Calculated properties

| formula | symmetry | case | theory | remark | result | observed |
|---|---|---|---|---|---|---|
| Ni2Zn3Zr3 | P-62m, No. 189 | - | r²SCAN | - | ε″ (interband, 0.5 eV) 67; ε″ (interband, 0.75 eV) 33; ε″ (interband, 1 eV) 28; ε″ (interband, 1.25 eV) 29; ε″ (interband, 1.5 eV) 36; ε″ (interband, 2 eV) 22 | - |
| PdCuGa5 | C2/c | - | r²SCAN | - | resistivity × MFP, worst axis 23.0 ×10⁻¹⁶ Ω m² | - |
| B3Co7Tb2 | P6/mmm, No. 191 | - | r²SCAN | 4f moments left out | d ln M/d ln V 1.15; bulk modulus 191 GPa | - |
| cubic ZnS (110) on a cubic GaP (110) substrate | - | - | r2SCAN+rVV10 | - | work of separation 1.66 J/m^2; closest atomic contact across the interface 2.32 Å; dipole-induced potential shift at the interface -0.0637 eV | - |
| Na15Pb4 | I-43d, No. 220 | - | r²SCAN | - | reflectance at 450 nm 47 %; reflectance at 550 nm 55 %; reflectance at 633 nm 55 %; reflectance at 650 nm 55 % | - |
| MnPdRhZn | F-43m, No. 216 | - | r²SCAN | - | ε″ (interband, 0.5 eV) 51; ε″ (interband, 0.75 eV) 42; ε″ (interband, 1 eV) 35; ε″ (interband, 1.25 eV) 33; ε″ (interband, 1.5 eV) 24; ε″ (interband, 2 eV) 22 | - |
| B2CaNi2 | C2/c, No. 15 | - | r²SCAN | - | shear modulus G 70.3 GPa; elastic modulus (E) 181 GPa; Poisson's ratio (μ) 0.29; density 4.91 g/cm3; bulk modulus 139 GPa; A^U 0.86 | - |
| FeRhIr | P3m1 | - | r²SCAN | - | bulk modulus K 252 GPa | - |
| C19H17BrO2 | P21, No. 4 | - | r2SCAN+rVV10 | - | energy above hull (E_hull) 176 meV per atom; E_coh 5.07 eV/atom; density 1.55 g/cm3 | - |
| Ta3VW4 | Cmmm, No. 65 | - | r2SCAN+D3(BJ)-ATM | - | atomic volume 16 Å³ per atom | - |
| La2RhPdZn | P21/m | - | r²SCAN | - | unscreened intraband plasma energy 2.83 eV; unscreened plasma energy (minimum over polarisation directions) 2.38 eV; ħω of the lowest plasmon 11.68 eV; solar absorptance of an opaque sample 43 %; daylight transmission at 10 nm thickness 26 %; hyperbolic spectral bandwidth Δ(ħω) 0.00 eV | - |
| PtGa2Al | Cmcm | - | r²SCAN | - | real part ε1 of the complex permittivity for 633 nm light 3.8; Im(ε) at 633 nm 29 | - |
| PSn3Y5 | P63/mcm, No. 193 | - | r²SCAN | - | average Bader volume of Y 17.5 Å³; average Bader volume of Sn 42.3 Å³; average Bader volume of P 26.9 Å³ | - |
| HfMoPtTi | F-43m, No. 216 | - | r²SCAN | - | reflectance at 450 nm 63 %; reflectance at 550 nm 52 %; reflectance at 633 nm 58 %; reflectance at 650 nm 59 % | - |
| CuMn3O8 | R-3m | - | r2SCAN+U+rVV10 | - | real part ε1 of the complex permittivity for 633 nm light 5.9; Im(ε) at 633 nm 4.2 | - |
| AgCaGa2 | Pnma, No. 62 | - | r²SCAN | - | real part ε1 of the complex permittivity for 633 nm light 8.2; Im(ε) at 633 nm 25 | - |
| GaInZn | C2/m, No. 12 | - | r²SCAN | - | hyperbolic spectral bandwidth Δ(ħω) 0.00 eV; ⟨ε2^inter⟩ (800–2500 nm) 89 | - |
| Fe4O5F3 | P-1 | - | r2SCAN+U | - | magnetization M 0.3 μ_B/atom | - |
| hexagonal gadolinium hydroxide | - | - | r²SCAN | - | energy above hull (E_hull) 0.0 meV per atom; E_coh 4.86 eV/atom; density 5.51 g/cm3 | density = 5.56 g/cm³ |
| B2C2Dy | P4/mbm, No. 127 | - | r²SCAN | - | ⟨ε2^inter⟩ (800–2500 nm) 7.8 | - |
| CaGa2Ge | Pnma, No. 62 | - | r²SCAN | - | unscreened intraband plasma energy 2.94 eV; unscreened plasma energy (minimum over polarisation directions) 1.57 eV; ħω of the lowest plasmon 13.58 eV; solar absorptance of an opaque sample 39 %; daylight transmission at 10 nm thickness 16 %; hyperbolic spectral bandwidth Δ(ħω) 0.00 eV | - |
| ClO8Pb2Se2V | P21, No. 4 | - | HSE06+D3 | - | calculated energy gap 2.5 eV | ClO8Pb2Se2V (monoclinic): band gap = 2.41 eV |
| H6Li2N3Rb | Cmcm, No. 63 | mobile holes (h⁺) | r2SCAN with spin–orbit coupling | - | (S²σ/τ)_max at T = 300 K 11 ×10¹⁰ W/(m K² s); (S²σ/τ)_max at T = 600 K 18 ×10¹⁰ W/(m K² s); (S²σ/τ)_max at T = 900 K 24 ×10¹⁰ W/(m K² s) | - |
| Ag2Cl4Hg | I-4, No. 82 | - | r2SCAN+rVV10 | - | Ag 4d orbital occupancy per atom 9.9; occupied Ag 4d band center relative to the valence band maximum -1.96 eV; Hg 5d orbital occupancy per atom 10; occupied Hg 5d band center relative to the valence band maximum -6.24 eV; Cl 3p orbital occupancy per atom 5.6; occupied Cl 3p band center relative to the valence band maximum -2.75 eV | - |
| Al2Se5 | I4/m | +1% biaxial strain in the (001) plane, other dimensions held | r²SCAN | - | lowest q = 0 optical phonon frequency ν_opt (minus sign if imaginary) 88.63 cm^-1; average high-frequency dielectric constant 7.992; orientationally averaged refractive index in the long-wavelength limit 2.827; birefringence Δn (ne − no) -0.711 | - |
| CHfKO7P | P21, No. 4 | - | r2SCAN with spin–orbit coupling | - | spin splitting of the valence band 1 meV; spin splitting ΔCB 38 meV; k-linear conduction-band spin-splitting coefficient 0.27 eV Å | - |
| La6Sb2TeS3 | C2/m | - | r2SCAN+rVV10 | - | resistivity × MFP, worst axis 31.8 ×10⁻¹⁶ Ω m² | - |
| Co3Ir3Ti2 | Pmmm, No. 47 | - | r²SCAN | - | d ln M/d ln V 2.13; bulk modulus 217 GPa | - |
| LaYS3 | Pnma | at 300 K | r²SCAN | - | κph ∥ a 2.1 W/(m K); b-direction phonon thermal conductivity kph 4.0 W/(m K); lattice part of the thermal conductivity along c 1.6 W/(m K) | - |
| Bi2FeGaO6 | R3, No. 146 | - | r²SCAN | - | site magnetic moment (max.) 3.83 μ_B; magnetization 0.00 T; FM stabilisation energy against the most favourable competing order -24 meV per magnetic atom | - |
| AgBaPdSn2 | Cmme, No. 67 | Co-for-Pd substitution (Co_{Pd}), substituted fraction x = 1/6 | GGA-PBEsol | - | a-axis lattice constant 6.693 Å; b-axis length 6.706 Å; c lattice constant 10.85 Å; doped-site bond distance d_avg, averaged over the 5 nearest neighbours 2.553 Å; ΔV_atom/V_atom -1.080 % | - |
| Ruddlesden–Popper O10Ru3Sr4 | Cmce, No. 64 | - | r²SCAN | - | ωp 2.09 eV; root mean square (RMS) electron velocity on the Fermi surface 3.78 ×10⁵ m/s; ρ0 × λ 46.1 ×10⁻¹⁶ Ω m²; ωp,max 2.55 eV; ρλ product along the best axis 31.2 ×10⁻¹⁶ Ω m²; degree of transport spin polarisation -100 % | - |